First-principles data

With RPBE, we obtain for α-arsenic tritelluride (space group C2/m) (remark: it relaxed far from the starting structure) a lattice parameter along the a axis of 19.837 Å, a unit cell dimension b of 4.086 Å, a c lattice constant of 10.540 Å and a lattice angle β of 94.83 deg. In experiments on it, a = 14.4 Å (300 K, on the paper's own axes).